Calculations on LiBe2H5 (Pmc2_1) with DFT (PBE) yield a unit cell volume (Z = 2) of 152.6 Å³.

With r2SCAN meta-GGA, we obtain for full-Heusler Co2TiGe a volume of the conventional unit cell (16 atoms) of 195.5 Å³.

Calculations on Mg2Zn2S3Te (Cmmm) with DFT (PBEsol) yield a unit cell volume of 295.9 Å³ and a number of atoms in the cell of 16.

Calculations on Lu2Co2Ga (Immm) with DFT (PBEsol) yield a unit-cell volume of 165.8 Å³ and a number of formula units Z of 2.

With r2SCAN meta-GGA, we obtain for LiNbO3 (Pbcm) a unit-cell volume of 424.8 Å³, a number of atoms in the cell of 40 and a volume per atom of 10.62 Å³.

Calculations on Ru2Co3Si10 (R-3m) with PET-OMat-S (machine-learned potential) yield a cell volume V (hexagonal axes, 45 atoms) of 621.0 Å³.

With r2SCAN+U, we obtain for Pb3V4O3F19 (Cc) a unit cell volume (116 atoms) of 1615 Å³.

With LAK, we obtain for KAg2PS4 (I-42m) a volume of the conventional unit cell (Z = 2) of 380.6 Å³.

With SCAN+rVV10, we obtain for SnPt2S2Se4 (C2/m) a cell volume (Z = 2) of 398.1 Å³ and a volume per atom of 22.12 Å³.

With r2SCAN meta-GGA, we obtain for Ni3Zn5 (Cmmm) a volume of the unit cell (16 atoms) of 193.4 Å³.

With r2SCAN meta-GGA, we obtain for GeAs (C2/m) a conventional cell volume (Z = 20) of 1067 Å³.

Calculations on TiAlBr5Cl (P1) with MACE-MPA-0 (machine-learned potential) yield a unit cell volume (8 atoms) of 212.1 Å³.